Simulation summary

With r²SCAN+rVV10 with HSE06 band edges, we obtain for the hexagonal Ru(0001)/orthorhombic inverse perovskite Sr₃SiO(100) contact (remark: this method failed a lab check: a barrier's change between two metals on one substrate) a Schottky barrier height for electrons of 0.66 eV and a Schottky barrier height for holes of 0.02 eV.
Calculations on Pd(111) in contact with rutile-structured TiO₂(101) with r²SCAN+rVV10 with HSE06 band edges yield a Schottky barrier height for electrons of 0.817 eV. Experimentally, Pd on TiO2 has a Schottky barrier for electrons of 0.67 eV (initial value in air, before hydrogen exposure).